DFT results

Within r2SCAN+D4, BiCl₂F (Pnma, No. 62) is found to have a unit cell volume of 358.7 Å³ and a number of atoms in the cell of 16.

Within r2SCAN, Na3Cr3VSe8 (R-3m) is found to have a unit cell volume (hexagonal axes) of 979.6 Å³ and a number of formula units Z of 3.

Within optPBE-vdW, PdCu₂ (I4/mmm, No. 139) is found to have a unit cell volume of 79.86 Å³ and a number of formula units Z of 2.

PbSc₂Zr₂O₆ (I4/mmm, No. 139) was studied in r2SCAN, where its unit cell volume (Z = 2) equals 306.2 Å³.

GeSi3O8 (Cmmm) was studied in PBE, where its unit cell volume equals 202.8 Å³, its number of formula units Z equals 2 and its volume per atom equals 8.450 Å³.

Within PET-OMat-S (machine-learned potential), LaNdRh₄Pt₆ (Immm, No. 71) is found to have a unit cell volume (24 atoms) of 439.4 Å³ and a volume per atom of 18.31 Å³.

Within PBE, Pt₃Cd₃Sn₂ (Pmm2, No. 25) is found to have a unit cell volume of 171.4 Å³ and a number of atoms in the cell of 8.

Ca₃At₂I₄ (P-1, No. 2) was studied in r2SCAN+D3(BJ), where its unit cell volume equals 373.8 Å³ and its number of atoms in the cell equals 9.

Within PET-MAD-S 1.6 (machine-learned potential), HfZn₅ (Cmmm, No. 65) is found to have a unit cell volume (Z = 2) of 184.2 Å³ and a volume per atom of 15.35 Å³.

Within r2SCAN, Sr₂Pd₇In₁₂ (P-6, No. 174) is found to have a unit cell volume (21 atoms) of 453.8 Å³ and a volume per atom of 21.61 Å³.

Within MACE-MPA-0 (machine-learned potential), ordered Cd₀.₅Zn₀.₅S (P3m1, No. 156) is found to have a unit cell volume (4 atoms) of 92.53 Å³ and a volume per atom of 23.13 Å³.

Within PBEsol, ZrPtGe₂ (Pmn2₁, No. 31) is found to have a unit cell volume of 139.0 Å³, a number of atoms in the cell of 8 and a volume per atom of 17.38 Å³.

Y2PtAs2 (P63mc) was studied in PET-OMAD-S (machine-learned potential), where its unit cell volume (Z = 2) equals 215.0 Å³ and its volume per atom equals 21.50 Å³.

Within r2SCAN, Mn₂RhO₆ (P4₂/mnm, No. 136) is found to have a unit cell volume of 172.1 Å³ and a number of atoms in the cell of 18.

Within MACE-MPA-0 (machine-learned potential), SnCu₃O₄ (Pmm2, No. 25) is found to have a unit cell volume (8 atoms) of 104.1 Å³.

Within r2SCAN+rVV10, chalcopyrite zinc germanium arsenide is found to have a unit cell volume of 356.3 Å³ and a number of formula units Z of 4.